r²SCAN+rVV10 run on KHC2O4 (P21/c) finished: field gradient Vzz (K) = 1.58 ×10²¹ V/m², field gradient's asymmetry (K) = 0.84, quadrupole coupling size (K) = 2.30 MHz, highest NQR line (K) = 1.28 MHz, field gradient Vzz (H) = 1.41 ×10²¹ V/m², field gradient's asymmetry (H) = 0.21
r2SCAN run on Sr2Ga3Al5 (P-4m2, tetragonal) finished: field gradient Vzz (Sr) = 1.92 ×10²¹ V/m², field gradient's asymmetry (Sr) = 0.28, quadrupole coupling size (Sr) = 14.2 MHz, highest NQR line (Sr) = 2.34 MHz
r²SCAN+rVV10 run on ScPSe3S (P-1, triclinic) finished: field gradient Vzz (S) = 17.1 ×10²¹ V/m², field gradient's asymmetry (S) = 0.20, quadrupole coupling size (S) = 28.6 MHz, highest NQR line (S) = 14.4 MHz
r2SCAN run on Ti6Sb2S (P-62m, hexagonal) finished: field gradient Vzz (Sb) = 4.22 ×10²¹ V/m², field gradient's asymmetry (Sb) = 0.00, quadrupole coupling size (Sb) = 55.3 MHz, highest NQR line (Sb) = 16.6 MHz, field gradient Vzz (S) = -1.94 ×10²¹ V/m², field gradient's asymmetry (S) = 0.00
r2SCAN run on Ta2MnRu (P4/mmm, tetragonal) finished: field gradient Vzz (Ta) = -1.50 ×10²¹ V/m², field gradient's asymmetry (Ta) = 0.20, quadrupole coupling size (Ta) = 115 MHz, highest NQR line (Ta) = 24.5 MHz, field gradient Vzz (Mn) = -1.36 ×10²¹ V/m², field gradient's asymmetry (Mn) = 0.00
r²SCAN+U run on Li2Ni3GaO8 (C2/m, monoclinic) finished: field gradient Vzz (Li) = -0.015 ×10²¹ V/m², field gradient's asymmetry (Li) = 0.18, quadrupole coupling size (Li) = 0.015 MHz, highest NQR line (Li) = 0.007 MHz, field gradient Vzz (Ga) = -5.03 ×10²¹ V/m², field gradient's asymmetry (Ga) = 0.60
r2SCAN run on TiNbCuAu (P4mm, tetragonal) finished: field gradient Vzz (Ti) = 1.57 ×10²¹ V/m², field gradient's asymmetry (Ti) = 0.00, quadrupole coupling size (Ti) = 9.37 MHz, highest NQR line (Ti) = 2.01 MHz, field gradient Vzz (Nb) = 3.87 ×10²¹ V/m², field gradient's asymmetry (Nb) = 0.00
r2SCAN run on AgCrZrSe4 (Imma, orthorhombic) finished: field gradient Vzz (Ag) = -3.68 ×10²¹ V/m², field gradient's asymmetry (Ag) = 0.76, field gradient Vzz (Cr) = -1.00 ×10²¹ V/m², field gradient's asymmetry (Cr) = 0.55, quadrupole coupling size (Cr) = 3.63 MHz, highest NQR line (Cr) = 1.90 MHz
r2SCAN run on Ag2IrO5 (C2/c, monoclinic) finished: field gradient Vzz (Ag) = 4.86 ×10²¹ V/m²
r²SCAN+U run on YCrNpO6 (P-31c, trigonal) finished: field gradient Vzz (Y) = -1.88 ×10²¹ V/m², field gradient's asymmetry (Y) = 0.00, field gradient Vzz (Cr) = -0.47 ×10²¹ V/m², field gradient's asymmetry (Cr) = 0.00, quadrupole coupling size (Cr) = 1.71 MHz, highest NQR line (Cr) = 0.853 MHz
r2SCAN run on Y3Cu4Ag2 (C2/m, monoclinic) finished: field gradient Vzz (Ag) = 9.05 ×10²¹ V/m², field gradient's asymmetry (Ag) = 0.52
r²SCAN+rVV10 run on InGa2As3 (Cc, monoclinic) finished: field gradient Vzz (In) = 1.14 ×10²¹ V/m², field gradient's asymmetry (In) = 0.60, quadrupole coupling size (In) = 21.2 MHz, highest NQR line (In) = 3.44 MHz
r²SCAN+U run on RbCuAl(PO4)2 (P21/c) finished: field gradient Vzz (Rb) = 2.13 ×10²¹ V/m², field gradient's asymmetry (Rb) = 0.26, quadrupole coupling size (Rb) = 6.88 MHz, highest NQR line (Rb) = 3.48 MHz, field gradient Vzz (Cu) = -17.8 ×10²¹ V/m², field gradient's asymmetry (Cu) = 0.10
r²SCAN+rVV10 run on ZnAl2Se4 (Pm) finished: field gradient Vzz (Zn) = 3.28 ×10²¹ V/m², field gradient's asymmetry (Zn) = 0.47, quadrupole coupling size (Zn) = 9.68 MHz, highest NQR line (Zn) = 2.79 MHz
r²SCAN+rVV10 run on C7H4FeN3O2S2 (P-1, triclinic) finished: field gradient Vzz (Fe) = -5.73 ×10²¹ V/m², field gradient's asymmetry (Fe) = 0.78
r2SCAN run on VCoPd6 (P4/mmm) finished: field gradient Vzz (V) = 0.85 ×10²¹ V/m², field gradient's asymmetry (V) = 0.00, quadrupole coupling size (V) = 1.06 MHz, highest NQR line (V) = 0.228 MHz, field gradient Vzz (Co) = -4.72 ×10²¹ V/m², field gradient's asymmetry (Co) = 0.00
r²SCAN+rVV10 run on CsCaBiO3 (P21/m, monoclinic) finished: field gradient Vzz (Cs) = 10.5 ×10²¹ V/m², field gradient's asymmetry (Cs) = 0.67, quadrupole coupling size (Cs) = 0.869 MHz, highest NQR line (Cs) = 0.177 MHz, field gradient Vzz (Ca) = -3.03 ×10²¹ V/m², field gradient's asymmetry (Ca) = 0.70
r²SCAN+U+rVV10 run on Rb2CuBr2Cl2 (Cmce, orthorhombic) finished: field gradient Vzz (Cl) = 14.9 ×10²¹ V/m², field gradient's asymmetry (Cl) = 0.20, quadrupole coupling size (Cl) = 29.4 MHz, highest NQR line (Cl) = 14.8 MHz
r²SCAN+U+rVV10 run on TlMnVBr6 (C2, monoclinic) finished: field gradient Vzz (Tl) = -4.13 ×10²¹ V/m², field gradient's asymmetry (Tl) = 0.31, field gradient Vzz (Mn) = 0.55 ×10²¹ V/m², field gradient's asymmetry (Mn) = 0.58, quadrupole coupling size (Mn) = 4.37 MHz, highest NQR line (Mn) = 1.24 MHz
r²SCAN+rVV10 run on chromium selenide bromide (Pmmn, orthorhombic) finished: field gradient Vzz (Cr) = 2.92 ×10²¹ V/m², field gradient's asymmetry (Cr) = 0.37, quadrupole coupling size (Cr) = 10.6 MHz, highest NQR line (Cr) = 5.41 MHz, field gradient Vzz (Se) = 5.23 ×10²¹ V/m², field gradient's asymmetry (Se) = 0.95
r2SCAN run on Sr2NiSi3 (Fmmm, orthorhombic) finished: field gradient Vzz (Ni) = 4.06 ×10²¹ V/m², field gradient's asymmetry (Ni) = 0.19, quadrupole coupling size (Ni) = 15.9 MHz, highest NQR line (Ni) = 8.01 MHz
r²SCAN+rVV10 run on TlMgSbI6 (P312) finished: field gradient Vzz (Tl) = -1.67 ×10²¹ V/m², field gradient's asymmetry (Tl) = 0.00, field gradient Vzz (Mg) = -0.055 ×10²¹ V/m², field gradient's asymmetry (Mg) = 0.00, quadrupole coupling size (Mg) = 0.263 MHz, highest NQR line (Mg) = 0.079 MHz
r²SCAN+rVV10 run on K2Pb2US6 (C2/m, monoclinic) finished: field gradient Vzz (K) = -1.09 ×10²¹ V/m², field gradient's asymmetry (K) = 0.72, quadrupole coupling size (K) = 1.58 MHz, highest NQR line (K) = 0.858 MHz, field gradient Vzz (Pb) = 5.19 ×10²¹ V/m², field gradient's asymmetry (Pb) = 0.37
r2SCAN run on BaMg4Zn9 (I4/mcm) finished: field gradient Vzz (Ba) = -1.83 ×10²¹ V/m², field gradient's asymmetry (Ba) = 0.00, quadrupole coupling size (Ba) = 10.5 MHz, highest NQR line (Ba) = 5.24 MHz, field gradient Vzz (Mg) = -0.73 ×10²¹ V/m², field gradient's asymmetry (Mg) = 0.20
r2SCAN run on NiRu5Ga6 (Immm, orthorhombic) finished: field gradient Vzz (Ni) = 2.04 ×10²¹ V/m², field gradient's asymmetry (Ni) = 0.53, quadrupole coupling size (Ni) = 7.98 MHz, highest NQR line (Ni) = 4.17 MHz
r²SCAN+rVV10 run on RbKEu2Bi2 (P4mm, tetragonal) finished: field gradient Vzz (Rb) = 0.136 ×10²¹ V/m², field gradient's asymmetry (Rb) = 0.00, quadrupole coupling size (Rb) = 0.440 MHz, highest NQR line (Rb) = 0.220 MHz, field gradient Vzz (K) = -0.30 ×10²¹ V/m², field gradient's asymmetry (K) = 0.00
r²SCAN+rVV10 run on BaZnOTe (P3m1, trigonal) finished: field gradient Vzz (Te) = -16.2 ×10²¹ V/m², field gradient's asymmetry (Te) = 0.00
r2SCAN run on Sc5ZrAu4 (P4/mmm, tetragonal) finished: field gradient Vzz (Zr) = 3.89 ×10²¹ V/m², field gradient's asymmetry (Zr) = 0.00, quadrupole coupling size (Zr) = 16.5 MHz, highest NQR line (Zr) = 4.96 MHz
r²SCAN+rVV10 run on CaSeBr (C2/m, monoclinic) finished: field gradient Vzz (Ca) = 0.60 ×10²¹ V/m², field gradient's asymmetry (Ca) = 0.75, quadrupole coupling size (Ca) = 0.589 MHz, highest NQR line (Ca) = 0.119 MHz, field gradient Vzz (Se) = 60.3 ×10²¹ V/m², field gradient's asymmetry (Se) = 0.05
r2SCAN run on CeHPo (P-6m2, hexagonal) finished: field gradient Vzz (H) = -0.31 ×10²¹ V/m², field gradient's asymmetry (H) = 0.03, quadrupole coupling size (H) = 0.021 MHz, highest NQR line (H) = 0.016 MHz, field gradient Vzz (Po) = 13.9 ×10²¹ V/m², field gradient's asymmetry (Po) = 0.06
r²SCAN+rVV10 run on Ce2SiBr2 (R-3m, rhombohedral) finished: field gradient Vzz (Si) = -0.27 ×10²¹ V/m², field gradient's asymmetry (Si) = 0.00, field gradient Vzz (Br) = -1.92 ×10²¹ V/m², field gradient's asymmetry (Br) = 0.00, quadrupole coupling size (Br) = 14.4 MHz, highest NQR line (Br) = 7.18 MHz
r2SCAN run on FeCo5 (P4/mmm, tetragonal) finished: field gradient Vzz (Fe) = 2.07 ×10²¹ V/m², field gradient's asymmetry (Fe) = 0.00